Computed values

Crystal; Space group; Method; Result
PuVO3; P21/c; r2SCAN+U; V/N 11.8 Å^3/atom
CuZn7; R-3m; MS1; N(E) within ~0.2 eV of E_F 0.294 states/eV per atom